Simulation summary

formula, space group, functional, result
Ge3Sb2As4Te, R3m, vdW-DF3-opt2, "conventional cell volume (hexagonal axes, Z = 3) 824.1 Å³"
NbRuPd, P63/mmc, DFT (LDA), conventional cell volume 88.56 Å³; number of formula units Z 2
Mg5Ru4In, P4/mmm, DFT (r2SCAN), conventional cell volume (Z = 1) 163.2 Å³
rhombohedral magnesium vanadium iodide (MgVI₄), "R3̄m, no. 166", DFT (LDA), conventional cell volume (hexagonal axes) 542.3 Å³; number of formula units Z 3; volume per atom 30.13 Å³